crystal  space group  system  functional  result
rhombohedral Ba8 Ni1 Sr6  R3̄, no. 148  -  r2SCAN  shear modulus 5.2 GPa; elastic modulus (E) 13.3 GPa; Poisson ratio (ν) 0.29; density ρ 3.16 g/cc; bulk modulus B 10.4 GPa; universal anisotropic index 5.2
orthorhombic Ce2 La1 Pd4 Si4  Immm, no. 71  -  r2SCAN  number of 5d electrons per lanthanum atom in filled states 2.1; centroid of the occupied La 5d PDOS (E_F = 0) -2.39 eV; number of 4f electrons per lanthanum atom in filled states 0.2; centroid of the occupied La 4f PDOS (E_F = 0) -1.71 eV; number of 5d electrons per cerium atom in filled states 2.1; centroid of the occupied Ce 5d PDOS (E_F = 0) -2.46 eV
tetragonal Ag1 Mg5 Sn4  P4/mmm, no. 123  -  r2SCAN  reflectance (λ = 450 nm) 79 %; reflectance (λ = 550 nm) 81 %; reflectance (λ = 633 nm) 80 %; reflectance (λ = 650 nm) 82 %
tugtupite (Na₄BeAlSi₄O₁₂Cl)  -  CB electrons  HSE06 + spin-orbit coupling  thermopower at 900 K for a doping level of 1e+18 cm⁻³ -550 μV K⁻¹; thermopower at 900 K for a doping level of 1e+19 cm⁻³ -353 μV K⁻¹; thermopower at 900 K for a doping level of 1e+20 cm⁻³ -168 μV K⁻¹